## Sr2PtTeO6 (space group C2/m)
DFT (r2SCAN) results
elastic constant C46: 3.3 GPa

## Y2RhIrSi2 (yttrium rhodium iridium silicide) (space group Pmc21, no. 26)
DFT (r2SCAN) results
elastic constant C11: 250 GPa
elastic constant C12: 119 GPa
elastic constant C13: 76.2 GPa
elastic constant C22: 176 GPa
elastic constant C23: 105 GPa
elastic constant C33: 247 GPa

## RhMg2GeSi (space group C2/m, no. 12)
DFT (r2SCAN) results
elastic constant C11: 170 GPa
elastic constant C12: 62.3 GPa
elastic constant C13: 67.0 GPa
elastic constant C22: 167 GPa
elastic constant C23: 61.3 GPa
elastic constant C33: 151 GPa

## SrLa6Te8 (space group Fm-3m)
r2SCAN+rVV10 results
elastic constant C11: 128 GPa
elastic constant C12: 11.8 GPa
elastic constant C44: 14.4 GPa

## AuY4Te2S (space group P2/m, no. 10)
r2SCAN+rVV10 results
elastic constant C46: 20.5 GPa

## TaTe3 (space group P21/m)
r2SCAN+rVV10 results
elastic constant C44: 22.6 GPa
elastic constant C55: 9.4 GPa
elastic constant C66: 14.5 GPa
elastic constant C15: 6.4 GPa
elastic constant C25: -0.2 GPa
elastic constant C35: 0.8 GPa

## Cs2CuNbSe4 (space group Fddd)
r2SCAN+rVV10 results
elastic constant C44: 1.6 GPa
elastic constant C55: 1.4 GPa
elastic constant C66: 19.8 GPa

## PtSi3P2 (space group P1, no. 1)
DFT (r2SCAN) results
elastic constant C11: 208 GPa
elastic constant C12: 79.2 GPa
elastic constant C13: 99.8 GPa
elastic constant C22: 280 GPa
elastic constant C23: 62.7 GPa
elastic constant C33: 235 GPa

## Co-Pd-Pt compound CoPdPt3 (space group C2/m, no. 12)
DFT (r2SCAN) results
elastic constant C11: 299 GPa
elastic constant C12: 173 GPa
elastic constant C13: 198 GPa
elastic constant C22: 389 GPa
elastic constant C23: 146 GPa
elastic constant C33: 334 GPa

## Y3GeTe2 (space group Immm, no. 71)
r2SCAN+rVV10 results
elastic constant C11: 121 GPa
elastic constant C12: 18.7 GPa
elastic constant C13: 58.2 GPa
elastic constant C22: 175 GPa
elastic constant C23: 23.2 GPa
elastic constant C33: 111 GPa

## BaP (barium phosphide) (space group C2/m, no. 12)
r2SCAN+rVV10 results
elastic constant C44: 11.3 GPa
elastic constant C55: 28.4 GPa
elastic constant C66: 14.6 GPa
elastic constant C15: 13.9 GPa
elastic constant C25: -6.3 GPa
elastic constant C35: 2.8 GPa

## thortveitite-type Sc2Ge2O7 (space group C2/m, no. 12)
DFT (r2SCAN) results
elastic constant C44: 75.9 GPa
elastic constant C55: 70.1 GPa
elastic constant C66: 59.1 GPa
elastic constant C15: 5.2 GPa
elastic constant C25: 28.1 GPa
elastic constant C35: 7.4 GPa

## Ca2Li2Si5O13 (space group P-1, no. 2)
DFT (r2SCAN) results
elastic constant C45: 0.5 GPa
elastic constant C46: 1.6 GPa
elastic constant C56: 3.1 GPa

## lizardite (Mg3Si2O9H4) (space group P31m, no. 157)
r2SCAN+rVV10 results
elastic constant C11: 240 GPa
elastic constant C12: 86.5 GPa
elastic constant C13: 17.5 GPa
elastic constant C33: 91.6 GPa
elastic constant C44: 10.7 GPa
elastic constant C15: -2.0 GPa

## DyRh3B2 (dysprosium rhodium boride) (space group P6/mmm, no. 191)
DFT (r2SCAN) results
elastic constant C11: 405 GPa
elastic constant C12: 117 GPa
elastic constant C13: 172 GPa
elastic constant C33: 321 GPa
elastic constant C44: 109 GPa

## TlBaVO4 (thallium barium vanadium oxide) (space group Pnma, no. 62)
DFT (r2SCAN) results
elastic constant C11: 89.9 GPa
elastic constant C12: 34.9 GPa
elastic constant C13: 35.8 GPa
elastic constant C22: 84.9 GPa
elastic constant C23: 38.1 GPa
elastic constant C33: 87.7 GPa

## BaCr2P2 (barium chromium phosphide) (space group I4/mmm, no. 139)
DFT (r2SCAN) results
elastic constant C11: 110 GPa
elastic constant C12: 25.3 GPa
elastic constant C13: 45.9 GPa
elastic constant C33: 95.5 GPa
elastic constant C44: 43.5 GPa
elastic constant C66: 41.2 GPa

## Sc-Ag-Ga-Al compound Sc4AgGaAl2 (space group R-3m, no. 166)
DFT (r2SCAN) results
elastic constant C11: 163 GPa
elastic constant C12: 52.0 GPa
elastic constant C13: 34.4 GPa
elastic constant C33: 181 GPa
elastic constant C44: 33.3 GPa
elastic constant C14: -29.9 GPa

## Zr2Ni2Sb (zirconium nickel antimonide) (space group P4/mbm, no. 127)
DFT (r2SCAN) results
elastic constant C11: 238 GPa
elastic constant C12: 91.8 GPa
elastic constant C13: 119 GPa
elastic constant C33: 182 GPa
elastic constant C44: 68.6 GPa
elastic constant C66: 61.7 GPa

## Y-Sc-Ni compound YSc2Ni (space group Pnma, no. 62)
DFT (r2SCAN) results
elastic constant C11: 101 GPa
elastic constant C12: 43.6 GPa
elastic constant C13: 44.8 GPa
elastic constant C22: 89.5 GPa
elastic constant C23: 51.0 GPa
elastic constant C33: 102 GPa

## C9H12N2O3 (space group P-1, no. 2)
r2SCAN+rVV10 results
elastic constant C11: 31.0 GPa
elastic constant C12: 8.4 GPa
elastic constant C13: 12.1 GPa
elastic constant C22: 24.7 GPa
elastic constant C23: 12.1 GPa
elastic constant C33: 20.5 GPa

## In3Sn2Bi2 (space group Immm)
r2SCAN+rVV10 results
remark: elastically unstable
elastic constant C11: 64.4 GPa
elastic constant C12: 27.3 GPa
elastic constant C13: 35.4 GPa
elastic constant C22: 52.0 GPa
elastic constant C23: 59.2 GPa
elastic constant C33: 50.9 GPa

## La3MgIn12 (space group P4/mmm)
DFT (r2SCAN) results
elastic constant C11: 79.5 GPa
elastic constant C12: 42.0 GPa
elastic constant C13: 38.5 GPa
elastic constant C33: 72.0 GPa
elastic constant C44: 35.0 GPa
elastic constant C66: 28.7 GPa

## Sc10Ga3Sb3 (scandium gallium antimonide) (space group P-62m, no. 189)
DFT (r2SCAN) results
elastic constant C11: 175 GPa
elastic constant C12: 54.2 GPa
elastic constant C13: 34.1 GPa
elastic constant C33: 134 GPa
elastic constant C44: 55.6 GPa